Computed values

r²SCAN+U gives MnNa2O3 in C2/m a magnetic moment of 0.00 μB per formula unit.
r²SCAN+rVV10 gives K2HgTe2 in Ibam a magnetic moment of 0.00 μB per formula unit.